## Nb3VS6 in P6322, #182
HSE results
maximum hole effective mass over all directions: 0.17 m_e
hole DOS effective mass: 0.12 m_e
valence-band effective DOS at 300 K: 1.1e+18 cm^-3